Crystal	Space group	System	Method	Remark	Result
VIr2Zn	P4/mmm	-	RPA@r2SCAN	doubtful: it includes the strain energy of another functional's geometry	energy of formation -0.43 eV per atom
Rb3In(IO3)6	P-1	-	DFT-r2SCAN	-	gap slope with pressure -31.4 meV/GPa; theoretical gap slope with log volume 0.90 eV; theoretical least direct gap slope with log volume -0.67 eV; hydrostatic bulk modulus 28.5 GPa
Ir2Ni2Ge3Si	Pm, No. 6	+1.5% biaxial strain in the (010) plane	PET-MAD-S 1.6 (machine-learned potential)	-	energy relative to the unstrained cell 4.588 meV/atom; mean in-plane stress, positive in tension 3.472 GPa
ZrRh4Zn2Ge	P4/mmm, No. 123	-	DFT-r2SCAN	-	theoretical band gap 0.00 eV